Calculated properties

Formula & Space group & Functional & Result \\
\hline
tetragonal Ba$_{2}$Ag$_{3}$Zn$_{4}$Ga & P$\bar{4}$m2 & r2SCAN & mean Bader basin volume (Ba) 27.0 Å³; mean Bader basin volume (Ag) 25.2 Å³; mean Bader basin volume (Zn) 19.5 Å³; mean Bader basin volume (Ga) 22.7 Å³ \\
monoclinic Rb$_{3}$Y$_{2}$PuSe$_{6}$ & C2/m & r²SCAN+rVV10 & mean Bader basin volume (Rb) 28.3 Å³; mean Bader basin volume (Y) 15.5 Å³; mean Bader basin volume (Pu) 21.8 Å³; mean Bader basin volume (Se) 38.5 Å³ \\
orthorhombic Sc$_{4}$SbSe$_{2}$ & Cmcm & r2SCAN & mean Bader basin volume (Sc) 14.0 Å³; mean Bader basin volume (Sb) 40.8 Å³; mean Bader basin volume (Se) 29.6 Å³ \\
orthorhombic EuRuO$_{4}$ & Pbcn & r2SCAN & mean Bader basin volume (Eu) 15.9 Å³; mean Bader basin volume (Ru) 9.9 Å³; mean Bader basin volume (O) 13.9 Å³ \\
monoclinic NaAgCO$_{3}$ & C2/c & r2SCAN & mean Bader basin volume (Na) 8.8 Å³; mean Bader basin volume (Ag) 18.2 Å³; mean Bader basin volume (C) 3.0 Å³; mean Bader basin volume (O) 15.5 Å³ \\
tetragonal Ti$_{4}$Rh$_{15}$Sn & P4/mmm & r2SCAN & mean Bader basin volume (Ti) 8.9 Å³; mean Bader basin volume (Rh) 15.6 Å³; mean Bader basin volume (Sn) 14.1 Å³ \\
orthorhombic Y$_{12}$Pd$_{5}$In & Immm & r2SCAN & mean Bader basin volume (Y) 21.9 Å³; mean Bader basin volume (Pd) 33.3 Å³; mean Bader basin volume (In) 47.9 Å³ \\
hexagonal Nb$_{4}$ZnC$_{2}$S & P$\bar{6}$m2 & r2SCAN & mean Bader basin volume (Nb) 13.1 Å³; mean Bader basin volume (Zn) 19.5 Å³; mean Bader basin volume (C) 11.5 Å³; mean Bader basin volume (S) 17.9 Å³ \\
Y4InC2Bi & P-6m2 & r2SCAN & mean Bader basin volume (Y) 16.0 Å³; mean Bader basin volume (In) 39.3 Å³; mean Bader basin volume (C) 20.8 Å³; mean Bader basin volume (Bi) 38.1 Å³ \\
orthorhombic SrCu$_{5}$Si$_{2}$ & Immm & r2SCAN & mean Bader basin volume (Sr) 17.6 Å³; mean Bader basin volume (Cu) 14.9 Å³; mean Bader basin volume (Si) 16.3 Å³ \\
Fr2PoBr4Cl2 & I4/mmm & r²SCAN+rVV10 & mean Bader basin volume (Fr) 42.1 Å³; mean Bader basin volume (Po) 19.7 Å³; mean Bader basin volume (Br) 38.1 Å³; mean Bader basin volume (Cl) 33.6 Å³ \\
orthorhombic Sm$_{3}$SbO$_{7}$ & Cmcm & r2SCAN & mean Bader basin volume (Sm) 15.3 Å³; mean Bader basin volume (Sb) 9.1 Å³; mean Bader basin volume (O) 14.2 Å³ \\
rhombohedral CsAtF$_{2}$ & R$\bar{3}$m & r2SCAN & mean Bader basin volume (Cs) 38.2 Å³; mean Bader basin volume (At) 53.8 Å³; mean Bader basin volume (F) 17.5 Å³ \\
monoclinic CuP$_{2}$TeO$_{8}$ & P2$_{1}$/m & r²SCAN+U & mean Bader basin volume (Cu) 11.2 Å³; mean Bader basin volume (P) 2.8 Å³; mean Bader basin volume (Te) 15.2 Å³; mean Bader basin volume (O) 14.7 Å³ \\
triclinic C$_{21}$H$_{44}$LiN$_{3}$Si$_{2}$ & P1 & r²SCAN+rVV10 & mean Bader basin volume (Li) 3.5 Å³; mean Bader basin volume (Si) 4.1 Å³; mean Bader basin volume (C) 9.4 Å³; mean Bader basin volume (N) 14.3 Å³; mean Bader basin volume (H) 7.1 Å³ \\
trigonal Ru$_{3}$P$_{2}$ & P$\bar{3}$m1 & r2SCAN & mean Bader basin volume (Ru) 14.6 Å³; mean Bader basin volume (P) 12.5 Å³ \\
monoclinic Ca$_{2}$Ir$_{2}$Sb & C2/c & r2SCAN & mean Bader basin volume (Ca) 13.7 Å³; mean Bader basin volume (Ir) 28.1 Å³; mean Bader basin volume (Sb) 26.7 Å³ \\
monoclinic Rh$_{2}$Bi$_{5}$ & C2/c & r²SCAN+rVV10 & mean Bader basin volume (Rh) 20.1 Å³; mean Bader basin volume (Bi) 26.5 Å³ \\
tetragonal LaAcPa$_{2}$O$_{8}$ & I$\bar{4}$m2 & r2SCAN & mean Bader basin volume (La) 17.5 Å³; mean Bader basin volume (Ac) 19.8 Å³; mean Bader basin volume (Pa) 15.5 Å³; mean Bader basin volume (O) 13.1 Å³ \\
tetragonal SrRhPdSn$_{2}$ & P4/nmm & r2SCAN & mean Bader basin volume (Sr) 19.2 Å³; mean Bader basin volume (Rh) 22.6 Å³; mean Bader basin volume (Pd) 24.8 Å³; mean Bader basin volume (Sn) 23.3 Å³ \\
V2MoSe6 & C2/m & r²SCAN+rVV10 & mean Bader basin volume (V) 9.4 Å³; mean Bader basin volume (Mo) 14.0 Å³; mean Bader basin volume (Se) 25.4 Å³ \\
cubic La$_{2}$AlRhO$_{6}$ & Fm$\bar{3}$m & r2SCAN & mean Bader basin volume (La) 17.4 Å³; mean Bader basin volume (Al) 3.0 Å³; mean Bader basin volume (Rh) 10.5 Å³; mean Bader basin volume (O) 11.2 Å³ \\
trigonal AlSiP & P3m1 & r2SCAN & mean Bader basin volume (Al) 6.6 Å³; mean Bader basin volume (Si) 21.4 Å³; mean Bader basin volume (P) 33.6 Å³ \\
Ir3Te4S2 & C2/m & r2SCAN & mean Bader basin volume (Ir) 18.9 Å³; mean Bader basin volume (Te) 24.4 Å³; mean Bader basin volume (S) 20.3 Å³ \\
cubic KTl$_{2}$AlF$_{6}$ & Fm$\bar{3}$m & r2SCAN & mean Bader basin volume (K) 16.8 Å³; mean Bader basin volume (Tl) 28.5 Å³; mean Bader basin volume (Al) 3.0 Å³; mean Bader basin volume (F) 14.2 Å³ \\
Cs2La4Cu4S9 & C2/m & r²SCAN+rVV10 & mean Bader basin volume (Cs) 35.0 Å³; mean Bader basin volume (La) 20.8 Å³; mean Bader basin volume (Cu) 15.0 Å³; mean Bader basin volume (S) 29.0 Å³ \\
V6Mo5Si & Immm & r2SCAN & mean Bader basin volume (V) 10.6 Å³; mean Bader basin volume (Mo) 17.6 Å³; mean Bader basin volume (Si) 17.5 Å³ \\
tetragonal RbTl$_{2}$ZnBr$_{5}$ & I4/mcm & r²SCAN+rVV10 & mean Bader basin volume (Rb) 28.3 Å³; mean Bader basin volume (Tl) 29.8 Å³; mean Bader basin volume (Zn) 13.4 Å³; mean Bader basin volume (Br) 36.5 Å³ \\
triclinic TaNi$_{8}$Rh$_{6}$ & P$\bar{1}$ & r2SCAN & mean Bader basin volume (Ta) 11.9 Å³; mean Bader basin volume (Ni) 10.8 Å³; mean Bader basin volume (Rh) 14.7 Å³ \\
tetragonal TiGa$_{2}$ & I4$_{1}$/amd & r2SCAN & mean Bader basin volume (Ti) 11.3 Å³; mean Bader basin volume (Ga) 17.4 Å³ \\
Ca3Rh2Ga4 & C2/m & r2SCAN & mean Bader basin volume (Ca) 14.5 Å³; mean Bader basin volume (Rh) 24.9 Å³; mean Bader basin volume (Ga) 24.0 Å³ \\
tetragonal Mg$_{3}$Pd$_{12}$Sb & P4/mmm & r2SCAN & mean Bader basin volume (Mg) 5.4 Å³; mean Bader basin volume (Pd) 17.9 Å³; mean Bader basin volume (Sb) 16.6 Å³ \\